Computed values

compound & space group & functional & remark & bulk over shear modulus & longitudinal sound speed [km/s] & transverse sound speed [km/s] & mean sound speed [km/s] & Debye temperature [K] & minimum lattice thermal conductivity [W/(m K)] \\
\hline
Ca12MgZn6 & Im-3 & r2SCAN & metallic, and in good metals electrons carry most of the heat & 2.28 & 4.01 & 2.11 & 2.36 & 222 & 0.46 \\
hexagonal GaLa3Se7Zn & P6_3, hexagonal & r²SCAN+rVV10 & - & 2.08 & 3.84 & 2.08 & 2.32 & 233 & 0.51 \\